{"compound": "triclinic cadmium bismuth antimonide CdBiSb", "space_group": "P-1", "method": "r²SCAN+rVV10", "plasma energy [eV]": 4.45, "root mean square (RMS) electron velocity on the Fermi surface [×10⁵ m/s]": 9.03, "ρλ [×10⁻¹⁶ Ω m²]": 25.5, "minimum plasma frequency [eV]": 2.39, "largest intraband plasma frequency [eV]": 5.53, "resistivity × MFP along the best axis [×10⁻¹⁶ Ω m²]": 17.1}
{"compound": "Cu2Au8Al3", "space_group": "Cmmm", "method": "r2SCAN", "Cu 3d partial density of states at the Fermi level per eV per Cu atom": 0.11, "Au 5d partial density of states at the Fermi level per eV per Au atom": 0.088, "Al 3p partial density of states at the Fermi level per eV per Al atom": 0.32}
{"compound": "orthorhombic B2GaP3", "space_group": "Imm2", "method": "r2SCAN", "cell volume per atom [Å³ per atom]": 14.2}
{"compound": "cubic intermetallic Rh2MnPb", "space_group": "Fm-3m", "method": "r2SCAN", "reflectance at 450 nm [%]": 42, "reflectance at 550 nm [%]": 46, "reflectance at 633 nm [%]": 49, "reflectance at 650 nm [%]": 49}
{"compound": "triclinic AuHO2", "space_group": "P-1", "method": "r2SCAN", "hole mass 24° off [101] [m0]": 0.90, "hole mass 11° off [11−1] [m0]": 1.8, "hole mass 11° off [011] [m0]": 3.2}
{"compound": "monoclinic intermetallic La2ScAl", "space_group": "P21/m", "method": "r2SCAN", "reflectance at 450 nm [%]": 59, "reflectance at 550 nm [%]": 59, "reflectance at 633 nm [%]": 59, "reflectance at 650 nm [%]": 60}
{"compound": "Zr0.6Ta0.4O2.2/GaN insulator-semiconductor interface", "method": "r²SCAN with hybrid band edges", "remark": "a learned potential made the glass; this method failed a lab check: barrier for electrons", "conduction band discontinuity (barrier for electrons) [eV]": 1.252}
{"compound": "trigonal AlCNSi", "space_group": "P3m1", "method": "r2SCAN", "refractive index for light polarized perpendicular to the c axis": 2.316, "n (E ∥ c)": 2.311}
{"compound": "rhombohedral potassium sodium vanadium iodide K2NaVI6", "space_group": "R-3", "method": "HSE06", "calculated smallest valence-to-conduction band separation at the same k-point [eV]": 1.79, "calculated E_g (with SOC) [eV]": 1.58}
{"compound": "triclinic lutetium vanadium oxide Lu2V2O7", "space_group": "P-1", "system": "temperature: 300", "method": "Boltzmann equation in r²SCAN+U", "mean relative phonon linewidth at room temperature (BTE, r2SCAN+U) [%]": 1.80, "coherence fraction κ_C/κ_L at room temperature (r2SCAN+U, BTE) [%]": 6.00}
{"compound": "La12Fe5C15", "space_group": "P-62m", "method": "r2SCAN", "calculated bandgap [eV]": 0.00}
{"compound": "rhombohedral NiPS3 (nickel phosphorus trisulfide)", "space_group": "R-3", "system": "P/S site exchange, charge: 0", "method": "r²SCAN+rVV10", "formation energy of a close antisite pair [eV]": 3.25}